Simulation summary

AuZrN₂ in No. 194 (element: Zr) was studied in r2SCAN, with a core hole, where its mean Zr 3d5/2 core-level binding energy from core-hole calculations equals 179.15 eV and its largest Zr 3d5/2 core-level shift between any two sites equals 0.00 eV.